Computed values

r2SCAN run on K2Li2NpO4 in C2/m finished: electron band mass = 8.40 m_e